[LDA] trigonal HfSSe (space group P3m1, #156), 2D sheet, 1 layer thick: cleavage energy Ecl = 0.21 J/m2
[PBE+D3(BJ)] BiSbSeTe2 (space group C2/m), sheet, 3 layers: cleavage energy Ecl = 0.42 J/m2
[rVV10] molybdomenite (PbSeO₃), 2D sheet, layer count 2: cleavage energy Ecl = 0.96 J/m2
[PET-OMAD-S+D3(BJ) (machine-learned potential)] rhombohedral TlGaGe₂Te₂ (space group R3m, #160), 2D sheet, 1 layer thick: cleavage energy Ecl = 0.58 J/m2
[MACE-MPA-0+D3(BJ) (machine-learned potential)] rhombohedral BiSbSe₂Te (space group R3m, #160), 2D sheet, layer count 3: cleavage energy Ecl = 0.40 J/m2
[PBE+D3(BJ)] triclinic NbSe₂Br₂ (space group P-1, #2), 2D sheet, 1 layer thick: cleavage energy Ecl = 0.30 J/m2
[PBE+D3(BJ)] SnSTe (space group P3m1), sheet, 1 layer: cleavage energy Ecl = 0.40 J/m2
[rVV10] monoclinic MoReS₃Se (space group Pm, #6), 2D sheet, layer count 2: cleavage energy Ecl = 0.51 J/m2